First-principles data

Ti$_{3}$C$_{2}$N (#71)
functional: r2SCAN
bulk modulus B$_{0}$: 276 GPa